DFT results

Crystal, Symmetry, Theory, Remark, Result
trigonal BaCa2Sb2, "P-3m1, trigonal", DFT (LDA), -, unit-cell volume 182.8 Å³; number of formula units Z 1
Sn3Te4, R-3m, optB86b-vdW, -, unit-cell volume (hexagonal axes) 671.8 Å³; number of atoms in the cell 21
rhombohedral Co3Fe6Ga3O16, "R3m, rhombohedral", r²SCAN+U, -, "cell volume (hexagonal axes, 84 atoms) 894.6 Å³"
W4S3Se5, P3m1, GFN1-xTB (tight binding), doubtful: it relaxed to a cell whose proportions differ from the given one's by over 8%, cell volume V (12 atoms) 216.9 Å³
hexagonal CuGaMn, "P63/mmc, hexagonal", SevenNet-0 (machine-learned potential), -, volume of the unit cell 80.41 Å³; number of formula units Z 2
monoclinic GaN2OP, "Cc, monoclinic", DFT-HSE06, -, cell volume (Z = 4) 252.8 Å³; volume per atom 12.64 Å³
Ag2HfI2Cl4, P2/c, r²SCAN+rVV10, -, cell volume 1055 Å³; number of atoms in the cell 36
monoclinic GeNiPtSi, "Pm, monoclinic", DFT-PBEsol, -, volume of the unit cell 111.8 Å³; number of formula units Z 2; volume per atom 13.98 Å³
Pb, I4/mmm, DFT-PBEsol, -, volume of the conventional unit cell (2 atoms) 60.01 Å³
rhombohedral BiCa2O6Os, "R-3, rhombohedral", SevenNet-0 (machine-learned potential), -, conventional cell volume (hexagonal axes) 424.9 Å³; number of atoms in the cell 30; volume per atom 14.16 Å³
tetragonal zinc cyanamide, "I-42d, tetragonal", optB88-vdW, -, volume of the conventional unit cell (Z = 8) 429.9 Å³
Ba2ZnCd3Ge4, C222, DFT-HSE06, -, unit-cell volume (20 atoms) 488.5 Å³; volume per atom 24.42 Å³